At the r²SCAN level, Ag1 In5 O8 (F-43m, No. 216) shows a Cv(50 K) of 62 J/(mol K), a Cv(100 K) of 130 J/(mol K), a Cv(200 K) of 234 J/(mol K), a Cv(298 K) of 286 J/(mol K), a Cv(600 K) of 330 J/(mol K) and a Cv(1000 K) of 342 J/(mol K).
At the PET-MAD, harmonic, at constant volume, on a structure that the potential relaxed and DFT didn't level, Li3NbO3 (Pmn21) shows a harmonic heat capacity at 298 K by a learned potential of 126.7 J/(mol K).
According to r²SCAN, Ba2 In1 Pt6 Si1 (C2/m, No. 12) has an energy above the convex hull of 61 meV atom⁻¹, a cohesive energy per atom of 5.31 eV/atom, a total DOS at the Fermi energy of 0.34 per eV per atom, an unenhanced Sommerfeld coefficient γ of 8.0 mJ/(mol K²), a density of 11.71 g/cm^3 and a formation energy E_f calculated with spin–orbit coupling (SOC) of -0.747 eV/atom.
According to r²SCAN, NbMnNi (Imma) has an energy above the convex hull of 52 meV atom⁻¹, a cohesive energy per atom of 4.91 eV/atom, a total DOS at the Fermi energy of 1.17 per eV per atom, an unenhanced Sommerfeld coefficient γ of 8.31 mJ/(mol K²) and a density of 8.36 g/cm^3.